First-principles data

With HSE, we obtain for Y2Se3 (diyttrium triselenide) (C2/c) a minimum interatomic distance of 2.808 Å.